CaLa2PtO6 in P21/c by DFT-r2SCAN -> elastic stiffness C46 4.1 GPa
SiSr2Zn in Amm2 by DFT-r2SCAN -> CIE 1976 lightness 69, colour parameter a* 4, CIELAB b* 0.00, C* (CIELAB color) 4
S3Sb2 in C2/m, interstitial hydrogen atom (H_i) by DFT-HSE06 -> E(+/-) - E_VBM 1.38 eV, E_CBM - E(+/-) 0.39 eV
Au5HfPd6 in Cmmm by DFT-r2SCAN -> electronic DOS at the Fermi energy 0.33 per eV per atom
Ag2Ta2O7 in Fd-3m by DFT-HSE06 -> max. abs. magnetic moment per O atom (within atomic spheres) 0.78 Bohr magnetons, max. abs. magnetic moment per Ag atom (within atomic spheres) 0.48 Bohr magnetons
Ag2Cu2Pd5 in P-1 by DFT-r2SCAN -> worst-axis resistivity scaling figure of merit ρ_0 × λ 16.6 ×10⁻¹⁶ Ω m²
BiIn2NiO6 in R3 by r2SCAN+U -> elastic stiffness C11 258 GPa, elastic stiffness C12 138 GPa, elastic stiffness C13 110 GPa, elastic stiffness C33 196 GPa, elastic stiffness C44 60.1 GPa, elastic stiffness C14 4.2 GPa
Mn3O24P6Sb2V in R3 by r2SCAN+U -> site-projected magnetic moment of V -0.83 Bohr magnetons
BaO9Te4 in C2/c by PBE+D3 (remark: of the electrons alone, at long wavelengths) -> index of refraction (n) 2.14, birefringence Δn 0.193
Ag3CuSc2 in P4mm by DFT-r2SCAN -> worst-axis resistivity scaling figure of merit ρ_0 × λ 22.4 ×10⁻¹⁶ Ω m²
CsNaTl2Cl4 in Imma by r2SCAN+rVV10 -> V_zz(Cs) 6.14 ×10²¹ V/m², cesium electric field gradient (EFG) asymmetry parameter 0.48, magnitude of C_Q(Cs) 0.509 MHz, highest nuclear quadrupole resonance frequency of cesium 0.107 MHz, V_zz(Na) -0.53 ×10²¹ V/m², sodium electric field gradient (EFG) asymmetry parameter 0.25
2-MnP4 by HSE06 + spin-orbit coupling -> intrinsic carrier density at 900 K 2.1e+16 per cm³
CeSb2Se6Tl2 in C2/m by r2SCAN+rVV10 -> energy above the ground-state hull 49 meV atom⁻¹, atomization energy per atom 3.56 eV/atom, ρ 6.22 g/cm3, formation energy with SOC -0.728 eV/atom
Ra5S6Sr in C2/m by r2SCAN+rVV10 -> average volume per atom 34.2 Å³ per atom
Cl4Cs2I2Te in I4/m by DFT-r2SCAN -> electron effective mass m* 0.42 m0
Ca2Ge3MgPt4 in P-4m2 by DFT-r2SCAN -> total DOS at the Fermi energy calculated with SOC 0.56 per eV per atom
Zr5Ge2Te in I4/mcm by DFT-r2SCAN -> G-modulus 80.0 GPa, Young modulus 199 GPa, Poisson ratio (ν) 0.24, ρ 7.38 g/cm3, bulk modulus 128 GPa, Ranganathan–Ostoja-Starzewski anisotropy index 0.04
LaFe3 in R-3m by DFT-r2SCAN -> magnetic moment 1.72 μB/atom
half-Heusler PtSbTm, antimony-site selenium (Se_Sb), in the growth limit that most favours this defect by r2SCAN with HSE06 band edges -> ΔH_f (E_F = E_VBM + E_g/2) 1.88 eV
K6O7Si2 in P21/c by DFT-HSE06 -> calculated E_g^dir 5.25 eV, calculated electronic band gap E_g with SOC included 5.25 eV
Pb2ScNbO6 in P21/c by DFT-r2SCAN -> 4d-projected electron count per Nb site in the occupied bands 2.5, band center ε_4d − E_VBM of occupied Nb states -4.06 eV, 2p-projected electron count per O site in the occupied bands 4.9, band center ε_2p − E_VBM of occupied O states -2.50 eV
CoPd4Ru3Si4 in I-42m by HSE12s (remark: doubtful: the cell and its end members may not have kept one structure) -> energy relative to the composition-weighted average of CoPdSi and RuPdSi in their P4/nmm forms -150.4 meV atom⁻¹
Au2C3N3Ti8 in P-3m1 by DFT-r2SCAN -> ⟨q_Bader⟩(Ti) 1.69 e, ⟨q_Bader⟩(Au) -1.15 e, ⟨q_Bader⟩(C) -1.89 e, ⟨q_Bader⟩(N) -1.86 e
P-3m1 TiS2(0001) with a P-3m1 SrMg2Bi2(10-11) overlayer by r2SCAN+rVV10 -> interfacial work of separation 0.740 J m-2, closest atomic contact across the interface 2.54 angstrom
CuNi2 in Immm by DFT-r2SCAN -> magnetic moment 0.42 μB/atom
Y5PdSe4 in C2/m by DFT-r2SCAN -> 4d-projected electron count per Y site in the occupied bands 2.1, 4d-projected electron count per Pd site in the occupied bands 9.2, occupied Pd 4d band center relative to the Fermi level -3.62 eV, 4p-projected electron count per Se site in the occupied bands 4.6, occupied Se 4p band center relative to the Fermi level -4.92 eV
Ba2O4V in I4/mmm by optB86b-vdW (remark: doubtful: it includes the strain energy of another functional's geometry) -> heat of formation -2.97 eV/atom
CrF6Zn in R-3 by r2SCAN+U -> elastic stiffness C11 60.8 GPa, elastic stiffness C12 -4.7 GPa, elastic stiffness C13 29.4 GPa, elastic stiffness C33 102 GPa, elastic stiffness C44 45.0 GPa, elastic stiffness C14 -18.7 GPa
cubic SiSr2 by r2SCAN + spin-orbit coupling -> VB spin splitting 0.00 meV, spin-splitting coefficient α_VB 0.00 eV Å, SOC-induced conduction-band spin splitting 0.00 meV, spin-splitting parameter α of the conduction band 0.00 eV Å
Cs2Cu2CdBr6 in C2/m by r2SCAN+rVV10 -> 4p-projected electron count per Br site in the occupied bands 5.6, band center ε_4p − E_VBM of occupied Br states -2.94 eV
AuCl6K2Tl in P-1 by r2SCAN+rVV10 -> effective mass of electrons at an angle of 19° to the normal of the ab plane 0.22 m0, effective mass of electrons at an angle of 9° to [110] 0.34 m0, effective mass of electrons at an angle of 16° to [1−10] 6.1 m0
sodalite-type OZn, neutral oxygen vacancy (V_O), 24-atom supercell by DFT-r2SCAN -> strong-absorption onset (α = 10 μm⁻¹) 2.229 eV, R at 589 nm 20.33 %, refractive index at 589 nm 2.638, optical constant k at λ = 589 nm 0.100, refractive index at 193 nm 1.623, optical constant k at λ = 193 nm 0.475